Simulation summary

At the the learned potential PET-MAD, at its own relaxed structure and not DFT's level, AgScTeO5 (Pca21) shows a MLIP-relaxed volume of 12.84 A^3/atom, a MLFF-predicted E_form after MLFF relaxation of -1.692 eV atom⁻¹ and a ΔE_MLIP vs. competing phases (all phases MLIP-relaxed) of 99 meV atom⁻¹.